According to r2SCAN+rVV10, LiNpICl4 (C2/m) has an effective hole mass parallel to b of 3.8 m_0 and a hole effective mass along a of 3.9 m_0.